Simulation summary

When Ba₃Ag₃In₂ (space group Cmcm) is calculated with DFT (r2SCAN), the energy above the hull (EAH) is 73 meV/atom, the cohesive energy per atom is 2.80 eV per atom, the density of states at the Fermi level is 0.71 per eV per atom, the unrenormalized Sommerfeld coefficient γ_0 is 13.44 mJ/(mol K²) and the ρ is 6.25 g/cc. We ran DFT (r2SCAN) on Ca₂PdGa₅ (space group Cmcm) and found that its energy above the hull (EAH) is 75 meV/atom, its cohesive energy per atom is 3.37 eV per atom, its density of states at the Fermi level is 0.26 per eV per atom, its unrenormalized Sommerfeld coefficient γ_0 is 4.88 mJ/(mol K²) and its ρ is 5.54 g/cc. We ran DFT (r2SCAN) on VMnRuGa (space group P4mm) and found that its energy above the hull (EAH) is 95 meV/atom, its cohesive energy per atom is 4.60 eV per atom, its density of states at the Fermi level is 0.63 per eV per atom, its unrenormalized Sommerfeld coefficient γ_0 is 5.96 mJ/(mol K²) and its ρ is 8.44 g/cc. When Hf₃TaMn₄ (space group P4/mmm) is calculated with DFT (r2SCAN), the energy above the hull (EAH) is 122 meV/atom, the cohesive energy per atom is 5.02 eV per atom, the density of states at the Fermi level is 0.75 per eV per atom, the unrenormalized Sommerfeld coefficient γ_0 is 14.16 mJ/(mol K²), the ρ is 11.91 g/cc and the ΔE_f with SOC is -0.034 eV per atom. We ran DFT (r2SCAN) on La₅MgIn₆ (space group Immm) and found that its energy above the hull (EAH) is 74 meV/atom, its cohesive energy per atom is 3.55 eV per atom, its density of states at the Fermi level is 0.58 per eV per atom, its unrenormalized Sommerfeld coefficient γ_0 is 16.4 mJ/(mol K²) and its ρ is 6.61 g/cc. We ran DFT (r2SCAN) on La8PdAu2 (space group C2/m) and found that its energy above the hull (EAH) is 27 meV/atom, its cohesive energy per atom is 4.33 eV per atom, its density of states at the Fermi level is 0.85 per eV per atom, its unrenormalized Sommerfeld coefficient γ_0 is 22.0 mJ/(mol K²), its ρ is 7.88 g/cc and its ΔE_f with SOC is -0.493 eV per atom. We ran DFT (r2SCAN) on CoNi₂Sb₆ (space group P3̄1m) and found that its energy above the hull (EAH) is 59 meV/atom, its cohesive energy per atom is 3.38 eV per atom, its density of states at the Fermi level is 0.28 per eV per atom, its unrenormalized Sommerfeld coefficient γ_0 is 5.94 mJ/(mol K²), its ρ is 8.05 g/cc and its ΔE_f with SOC is -0.122 eV per atom. We ran DFT (r2SCAN) on La₃Au₂N (space group C2/c) and found that its energy above the hull (EAH) is 76 meV/atom, its cohesive energy per atom is 4.94 eV per atom, its density of states at the Fermi level is 0.58 per eV per atom, its unrenormalized Sommerfeld coefficient γ_0 is 8.22 mJ/(mol K²), its ρ is 8.73 g/cc and its ΔE_f with SOC is -1.042 eV per atom. We ran DFT (r2SCAN) on Zr₄N₃ (space group C2/m) and found that its energy above the hull (EAH) is 45 meV/atom, its cohesive energy per atom is 6.97 eV per atom, its density of states at the Fermi level is 0.35 per eV per atom, its unrenormalized Sommerfeld coefficient γ_0 is 5.88 mJ/(mol K²) and its ρ is 6.96 g/cc. We ran DFT (r2SCAN) on La₃Cu₂Si₄ (space group C2/m) and found that its energy above the hull (EAH) is 0.0 meV/atom, its cohesive energy per atom is 5.02 eV per atom, its density of states at the Fermi level is 0.48 per eV per atom, its unrenormalized Sommerfeld coefficient γ_0 is 10.17 mJ/(mol K²) and its ρ is 5.63 g/cc. We ran DFT (r2SCAN) on NiRhPd₂ (space group P4/mmm) and found that its energy above the hull (EAH) is 77 meV/atom, its cohesive energy per atom is 4.51 eV per atom, its density of states at the Fermi level is 1.08 per eV per atom, its unrenormalized Sommerfeld coefficient γ_0 is 10.20 mJ/(mol K²) and its ρ is 11.33 g/cc. When La₆MgZn₂ (space group Immm) is calculated with DFT (r2SCAN), the energy above the hull (EAH) is 62 meV/atom, the cohesive energy per atom is 3.27 eV per atom, the density of states at the Fermi level is 1.28 per eV per atom, the unrenormalized Sommerfeld coefficient γ_0 is 27.09 mJ/(mol K²) and the ρ is 5.73 g/cc.